{"compound": "MgCoSn₂V₃(PO₄)₆", "space_group": "P1", "method": "r2SCAN+U", "theoretical least direct gap [eV]": 0.55, "theoretical band gap with spin-orbit coupling [eV]": 0.53}
{"compound": "copper selenate (CuSeO₄)", "space_group": "P2₁/m", "system": "at T = 600 K", "method": "DFT-r2SCAN", "median free path (heat carriers) [nm]": 4.7, "median speed (heat carriers) [km/s]": 2.5, "median lifetime (heat carriers) [ps]": 1.8}
{"compound": "Pb2CdOsO6", "space_group": "P21/c", "method": "DFT-r2SCAN", "theoretical whole band gap of the insulating spin [eV]": 1.30}
{"compound": "TiPtP", "space_group": "Pnma", "method": "DFT-r2SCAN", "formation energy [eV/atom]": -0.99}